crystal & space group & theory & remark & result \\
\hline
Li$_{2}$BaSrSb$_{2}$ & P6$_{3}$/mmc, #194 & r2SCAN+rVV10 & - & total spin moment 0.00 μB per formula unit \\
CaV$_{2}$O$_{5}$ & Cmcm, #63 & Hartree-Fock & other calculations of this phase find no net moment & total magnetic moment per formula unit 2.0 μB \\
MgHf$_{16}$Ni$_{31}$Al$_{16}$ & I-43m, #217 & DFT (r2SCAN) & - & total spin moment 0.00 μB per formula unit \\
VCo$_{2}$Ni$_{8}$ & C2/m, #12 & DFT (r2SCAN) & - & net moment per formula unit 7.11 μB \\
KMnI$_{3}$ & P6$_{3}$/mmc, #194 & PW91+U & - & magnetic moment 0.00 μB/formula unit \\
Co2ZnSn & P4/mmm & DFT-PBE & - & magnetic moment per formula unit 0.45 μB \\
NaLi2SrH6 & Fm-3m & DFT (r2SCAN) & - & net magnetic moment 0.00 μB per formula unit \\
BaCu$_{14}$O$_{8}$ & P3$_{1}$21, #152 & r2SCAN+U & - & total magnetic moment 0.00 μB per formula unit \\
VBeC & P4/nmm, #129 & DFT-PBE & - & magnetic moment 0.00 μB/formula unit \\
NiBrCl$_{2}$ & P-1, #2 & r2SCAN+U+rVV10 & - & M$_{tot}$ per f.u. 2.0 μB \\
Cs3TlF6 & Fm-3m & hybrid DFT (HSE06) & - & magnetic moment 0.00 μB/formula unit \\
MnFe$_{2}$ZnN & P4/mmm, #123 & PBEsol+SOC & another spin order may be lower & M$_{tot}$ per f.u. 6.55 μB \\